RhNiF<sub>4</sub> (P-1, no. 2); HSE06; high-frequency dielectric constant: 3.37; refractive index n: 1.84; birefringence: 0.299; optical reflectivity at photon energies below E<sub>g</sub>: 0.087; optical polarizability: 7.34 Å³ per formula unit